TiRu3Al2 in P-3m1
functional: DFT-r2SCAN
total spin moment: 0.00 μB per formula unit

Zr3Ge2 in P4/mbm
functional: r2SCAN+rVV10
total spin moment: 0.00 μB per formula unit

Cs4Hg3Zn3Ge2Se12 in C2/c
functional: DFT-r2SCAN
total spin moment: 0.00 μB per formula unit

Cu2Ta4O11 in C2/c
functional: DFT-PBEsol
total spin moment: 0.00 μB per formula unit

CoFe2Pt in P4/mmm
functional: DFT-PBEsol
remark: not the ground state
total spin moment: 0.00 μB per formula unit

Fe3Rh in Pm-3m
functional: DFT-HSE06
remark: not the ground state
total spin moment: 10.58 μB per formula unit

Co3Rh4 in I4/mmm
functional: DFT-r2SCAN
total spin moment: 9.96 μB per formula unit

CdMnTe2 in Pmm2
functional: DFT (LDA)
remark: not the ground state
total spin moment: 4.99 μB per formula unit